DFT results

According to GW (G₀W₀@r2SCAN), rubidium hexafluorophosphate (RbPF6) [P63mc] (start: r²SCAN) has a calculated Eg of 13.3 eV. At the HSE06 level, Lu2GeS4 [C2/m] shows a calculated Eg of 2.4 eV. According to r2SCAN+U, Na2NiO3 [C2/m] has a calculated Eg of 1.5 eV. At the HSE06 level, Si2S3 [P-31m] shows a calculated Eg of 3.6 eV. At the HSE06 level, OsZn2H6 [P21/c] shows a calculated Eg of 3.0 eV. At the GW (G₀W₀@PBE) level, carbon (C) [Fd-3m] ((001) biaxial strain, ε = -1%) shows a calculated Eg of 5.3 eV. Measurements on unstrained C (diamond, Fd-3m) find a band gap of 5.4 eV (300 K). According to HSE06, LiBaP [P63/mmc] has a calculated Eg of 1.7 eV. At the PBE0 level, TiSiC2 [P3m1] shows a calculated Eg of 2.3 eV. At the PBE level, cubic RbNiF3 [Pm-3m] shows a calculated Eg of 1.5 eV. At the LDA level, Cu3Sb [Fm-3m] shows a calculated Eg of 0.0 eV. At the r2SCAN level, GdFe3NiB4 [Pmn21] shows a calculated Eg of 0.0 eV. According to PBE, VZn2 [Fd-3m] has a calculated Eg of 0.0 eV. At the r2SCANh level, MgPb2SSe2 [P-3m1] shows a calculated Eg of 1.3 eV. According to HSE06, Rb3BS3 [P21/c] has a calculated Eg of 3.7 eV. At the LDA level, ordered Ba0.5Sr0.5 [Pm-3m] shows a calculated Eg of 0.0 eV. At the r2SCAN level, Na2Pt2In [C2/c] shows a calculated Eg of 0.0 eV. At the r2SCAN level, Cu2InGaO4 [Imm2] shows a calculated Eg of 0.8 eV. At the PBE level, SrZrIn3Sn3 [P4mm] shows a calculated Eg of 0.0 eV. According to PBE, Gd2Ni [Pnma] has a calculated Eg of 0.0 eV. At the HSE06 level, Ag2TeBr6 [R-3] shows a calculated Eg of 2.9 eV. According to PBEsol, GaBP2 [P-4m2] has a calculated Eg of 0.2 eV. According to PBE, Dy2AlGe2 [P4/mbm] (remark: 4f levels left out) has a calculated Eg of 0.0 eV. According to PBE, Hf2Li [I4/mmm] has a calculated Eg of 0.0 eV. At the r2SCAN+rVV10 level, NaSrPo3 [Cmcm] shows a calculated Eg of 0.0 eV.